AcAlIO6 (P312) by r2SCAN => energy above hull (E_hull) 76 meV per atom, cohesive energy per atom 4.92 eV per atom, Fermi-level density of states 0.09 per eV per atom, band value of the electronic specific heat coefficient 1.80 mJ/(mol K²), mass density 6.28 g/cm^3, energy of formation including the spin-orbit interaction -2.079 eV per atom
Y₂MgNi₄Ga₃ (P4̄m2, tetragonal) by r2SCAN => energy above hull (E_hull) 50 meV per atom, cohesive energy per atom 4.21 eV per atom, Fermi-level density of states 0.59 per eV per atom, band value of the electronic specific heat coefficient 13.9 mJ/(mol K²), mass density 6.52 g/cm^3
Ir4CuB3 (Pmmm) by r2SCAN => energy above hull (E_hull) 8 meV per atom, cohesive energy per atom 6.59 eV per atom, Fermi-level density of states 0.31 per eV per atom, band value of the electronic specific heat coefficient 5.92 mJ/(mol K²), mass density 15.92 g/cm^3, energy of formation including the spin-orbit interaction -0.203 eV per atom
Sr₂Ni₂Ir (C2/c, monoclinic) by r2SCAN => energy above hull (E_hull) 68 meV per atom, cohesive energy per atom 4.11 eV per atom, Fermi-level density of states 0.51 per eV per atom, band value of the electronic specific heat coefficient 6.05 mJ/(mol K²), mass density 7.34 g/cm^3, energy of formation including the spin-orbit interaction -0.101 eV per atom
Ce₂NpN₂Se₂ (C2/m, monoclinic) by r2SCAN => energy above hull (E_hull) 0.0 meV per atom, cohesive energy per atom 5.84 eV per atom, Fermi-level density of states 0.10 per eV per atom, band value of the electronic specific heat coefficient 1.68 mJ/(mol K²), mass density 7.64 g/cm^3, energy of formation including the spin-orbit interaction -1.983 eV per atom
Rh2MnSi (P4/mmm) by r2SCAN => energy above hull (E_hull) 78 meV per atom, cohesive energy per atom 5.36 eV per atom, Fermi-level density of states 0.34 per eV per atom, band value of the electronic specific heat coefficient 3.16 mJ/(mol K²), mass density 9.05 g/cm^3
EuMgZnAs₂ (P3m1, trigonal) by r2SCAN => energy above hull (E_hull) 0.0 meV per atom, cohesive energy per atom 3.21 eV per atom, Fermi-level density of states 0.07 per eV per atom, band value of the electronic specific heat coefficient 0.80 mJ/(mol K²), mass density 5.69 g/cm^3
CeAu2Ge2 (C2/m) by r2SCAN => energy above hull (E_hull) 0.0 meV per atom, cohesive energy per atom 4.30 eV per atom, Fermi-level density of states 0.36 per eV per atom, band value of the electronic specific heat coefficient 4.20 mJ/(mol K²), mass density 10.91 g/cm^3, energy of formation including the spin-orbit interaction -0.596 eV per atom
Ag₅ZnSn (P4/mmm, tetragonal) by r2SCAN => energy above hull (E_hull) 96 meV per atom, cohesive energy per atom 2.65 eV per atom, Fermi-level density of states 0.33 per eV per atom, band value of the electronic specific heat coefficient 5.53 mJ/(mol K²), mass density 9.21 g/cm^3, energy of formation including the spin-orbit interaction 0.081 eV per atom
Nb₂FeAu (P4/mmm, tetragonal) by r2SCAN => energy above hull (E_hull) 112 meV per atom, cohesive energy per atom 5.26 eV per atom, Fermi-level density of states 0.82 per eV per atom, band value of the electronic specific heat coefficient 7.72 mJ/(mol K²), mass density 11.31 g/cm^3, energy of formation including the spin-orbit interaction -0.035 eV per atom
YIrGa₃ (Pm3̄m, cubic) by r2SCAN => energy above hull (E_hull) 42 meV per atom, cohesive energy per atom 4.69 eV per atom, Fermi-level density of states 0.40 per eV per atom, band value of the electronic specific heat coefficient 4.70 mJ/(mol K²), mass density 9.38 g/cm^3, energy of formation including the spin-orbit interaction -0.734 eV per atom
Mg₃Au₈ (C2/m, monoclinic) by r2SCAN => energy above hull (E_hull) 3 meV per atom, cohesive energy per atom 3.38 eV per atom, Fermi-level density of states 0.26 per eV per atom, band value of the electronic specific heat coefficient 6.7 mJ/(mol K²), mass density 14.38 g/cm^3, energy of formation including the spin-orbit interaction -0.432 eV per atom
CuZr₄Se₈ (F4̄3m, cubic) by r2SCAN => energy above hull (E_hull) 25 meV per atom, cohesive energy per atom 5.04 eV per atom, Fermi-level density of states 0.31 per eV per atom, band value of the electronic specific heat coefficient 9.6 mJ/(mol K²), mass density 5.47 g/cm^3
Zr₄Cu₃ (I4/mmm, tetragonal) by r2SCAN => energy above hull (E_hull) 30 meV per atom, cohesive energy per atom 5.04 eV per atom, Fermi-level density of states 0.65 per eV per atom, band value of the electronic specific heat coefficient 10.78 mJ/(mol K²), mass density 7.25 g/cm^3
Hf2NbZn6 (P6/mmm) by r2SCAN => energy above hull (E_hull) 58 meV per atom, cohesive energy per atom 3.32 eV per atom, Fermi-level density of states 0.58 per eV per atom, band value of the electronic specific heat coefficient 12.33 mJ/(mol K²), mass density 9.68 g/cm^3, energy of formation including the spin-orbit interaction -0.211 eV per atom
Ti2Ni2Zn3 (R-3m) by r2SCAN => energy above hull (E_hull) 54 meV per atom, cohesive energy per atom 3.60 eV per atom, Fermi-level density of states 0.34 per eV per atom, band value of the electronic specific heat coefficient 5.60 mJ/(mol K²), mass density 7.06 g/cm^3
BaCrN₂ (Cmce, orthorhombic) by r2SCAN => energy above hull (E_hull) 29 meV per atom, cohesive energy per atom 4.75 eV per atom, Fermi-level density of states 0.19 per eV per atom, band value of the electronic specific heat coefficient 1.76 mJ/(mol K²), mass density 5.56 g/cm^3
CeMn₄Al₈ (I4/mmm, tetragonal) by r2SCAN => energy above hull (E_hull) 1 meV per atom, cohesive energy per atom 3.86 eV per atom, Fermi-level density of states 0.47 per eV per atom, band value of the electronic specific heat coefficient 14.6 mJ/(mol K²), mass density 4.65 g/cm^3
Ca₂Ru₃RhSi₄ (P4̄m2, tetragonal) by r2SCAN => energy above hull (E_hull) 3 meV per atom, cohesive energy per atom 5.57 eV per atom, Fermi-level density of states 0.45 per eV per atom, band value of the electronic specific heat coefficient 10.6 mJ/(mol K²), mass density 5.92 g/cm^3
Mg₂NiAu₄ (I4/mmm, tetragonal) by r2SCAN => energy above hull (E_hull) 72 meV per atom, cohesive energy per atom 3.45 eV per atom, Fermi-level density of states 0.32 per eV per atom, band value of the electronic specific heat coefficient 5.32 mJ/(mol K²), mass density 12.26 g/cm^3, energy of formation including the spin-orbit interaction -0.352 eV per atom
LaIrPt (Imma, orthorhombic) by r2SCAN => energy above hull (E_hull) 35 meV per atom, cohesive energy per atom 6.52 eV per atom, Fermi-level density of states 0.21 per eV per atom, band value of the electronic specific heat coefficient 1.53 mJ/(mol K²), mass density 12.85 g/cm^3, energy of formation including the spin-orbit interaction -0.916 eV per atom
Y₃RhIr₂ZnIn₂ (Amm2, orthorhombic) by r2SCAN => energy above hull (E_hull) 19 meV per atom, cohesive energy per atom 5.04 eV per atom, Fermi-level density of states 0.66 per eV per atom, band value of the electronic specific heat coefficient 14.04 mJ/(mol K²), mass density 9.49 g/cm^3, energy of formation including the spin-orbit interaction -0.772 eV per atom
La₃BN₃ (P4/mmm, tetragonal) by r2SCAN => energy above hull (E_hull) 106 meV per atom, cohesive energy per atom 5.95 eV per atom, Fermi-level density of states 0.35 per eV per atom, band value of the electronic specific heat coefficient 5.81 mJ/(mol K²), mass density 6.75 g/cm^3
Pd6Au5As (Immm) by r2SCAN => energy above hull (E_hull) 3 meV per atom, cohesive energy per atom 3.91 eV per atom, Fermi-level density of states 0.28 per eV per atom, band value of the electronic specific heat coefficient 7.9 mJ/(mol K²), mass density 14.55 g/cm^3, energy of formation including the spin-orbit interaction -0.192 eV per atom
Ca₂RhBi₂ (C2/m, monoclinic) by r2SCAN+rVV10 => energy above hull (E_hull) 71 meV per atom, cohesive energy per atom 3.80 eV per atom, Fermi-level density of states 0.58 per eV per atom, band value of the electronic specific heat coefficient 6.80 mJ/(mol K²), mass density 7.51 g/cm^3, energy of formation including the spin-orbit interaction -0.699 eV per atom
Ga₆Al (P4/mmm, tetragonal) by r2SCAN => energy above hull (E_hull) 118 meV per atom, cohesive energy per atom 2.83 eV per atom, Fermi-level density of states 0.36 per eV per atom, band value of the electronic specific heat coefficient 5.95 mJ/(mol K²), mass density 5.84 g/cm^3
La₄ScTe₅ (I4/mmm, tetragonal) by r2SCAN+rVV10 => energy above hull (E_hull) 59 meV per atom, cohesive energy per atom 5.05 eV per atom, Fermi-level density of states 0.71 per eV per atom, band value of the electronic specific heat coefficient 16.6 mJ/(mol K²), mass density 6.39 g/cm^3, energy of formation including the spin-orbit interaction -1.680 eV per atom
Sr2InSn (P21/m) by r2SCAN => energy above hull (E_hull) 11 meV per atom, cohesive energy per atom 3.02 eV per atom, Fermi-level density of states 0.45 per eV per atom, band value of the electronic specific heat coefficient 4.28 mJ/(mol K²), mass density 4.76 g/cm^3, energy of formation including the spin-orbit interaction -0.710 eV per atom
HfTiPd₂ (P2₁/m, monoclinic) by r2SCAN => energy above hull (E_hull) 61 meV per atom, cohesive energy per atom 5.40 eV per atom, Fermi-level density of states 0.82 per eV per atom, band value of the electronic specific heat coefficient 7.72 mJ/(mol K²), mass density 10.87 g/cm^3, energy of formation including the spin-orbit interaction -0.594 eV per atom
LaY₄S₅ (Immm, orthorhombic) by r2SCAN => energy above hull (E_hull) 18 meV per atom, cohesive energy per atom 5.80 eV per atom, Fermi-level density of states 0.48 per eV per atom, band value of the electronic specific heat coefficient 11.3 mJ/(mol K²), mass density 4.95 g/cm^3
Sr₃RhIn₃Ge₂ (P6̄2m, hexagonal) by r2SCAN => energy above hull (E_hull) 99 meV per atom, cohesive energy per atom 3.47 eV per atom, Fermi-level density of states 0.68 per eV per atom, band value of the electronic specific heat coefficient 14.49 mJ/(mol K²), mass density 6.28 g/cm^3
HoCo₂Si₂ (I4/mmm, tetragonal) by r2SCAN => energy above hull (E_hull) 0.0 meV per atom, Fermi-level density of states 0.42 per eV per atom, band value of the electronic specific heat coefficient 4.90 mJ/(mol K²), mass density 7.90 g/cm^3